Simulation summary

Crystal & Space group & Method & Result \\
\hline
triclinic Hg10LiO18RuZn6 & P1 & DFT-r2SCAN & total spin moment 0.00 μB per formula unit \\
BeGd2Ge3 & Fmmm & PBE+U & total spin moment 0.00 μB/formula unit \\